crystal, space group, theory, result
InBN2, R3, LDA, "unit cell volume (hexagonal axes, Z = 9) 432.7 Å³; volume per atom 12.02 Å³"
LuPdSi, P63/mmc, PBEsol, volume of the unit cell 105.9 Å³; number of atoms in the cell 6; volume per atom 17.65 Å³
tetragonal TaRu, "P4/mmm, #123", PW91, volume of the unit cell 32.12 Å³; number of formula units Z 1
tetragonal TiRh2Al, "I4/mmm, #139", r²SCAN+SOC, conventional cell volume 112.2 Å³; number of atoms in the cell 8
η-AuSn4, "Ccce, #68", PBEsol, volume of the conventional unit cell 496.1 Å³; number of atoms in the cell 20
MgWS4, P2/c, r²SCANh, cell volume (Z = 2) 245.1 Å³
Ba4Ti3O10, Cmce, PBEsol, unit cell volume 929.7 Å³; number of formula units Z 4
orthorhombic TaNbN2, "Imm2, #44", PET-OMAD-S (machine-learned potential), cell volume V 85.37 Å³; number of atoms in the cell 8; volume per atom 10.67 Å³
MgLuCu3Ag, R3m, r²SCAN+SOC, "unit cell volume (hexagonal axes, 18 atoms) 288.5 Å³"
cubic carbon dioxide, "Fd-3m, #227", PET-OMAD-S (machine-learned potential), volume of the conventional unit cell 248.7 Å³; number of formula units Z 8
hexagonal Ta5GeC4, "P-6m2, #187", r²SCAN, cell volume 122.7 Å³; number of formula units Z 1
trigonal ZrWC, "P3m1, #156", PBEsol, cell volume 42.33 Å³; number of atoms in the cell 3